Calculated properties

Crystal; Space group; Method; Remark; Unit cell volume (Z = 1) [Å³]
Be4CdSnS6; P2/m; HSE06; doubtful: it relaxed to a cell whose proportions differ from the given one's by over 8%; 195.1